## C11H12ClF3N2O2RuS [#2]
r2SCAN+rVV10 results
V_zz at the Ru nucleus: 9.04 ×10²¹ V/m²
η_Q(Ru): 0.15
Ru quadrupolar coupling magnitude: 101 MHz
highest Ru NQR frequency: 30.0 MHz
V_zz at the S nucleus: 2.43 ×10²¹ V/m²
η_Q(S): 0.69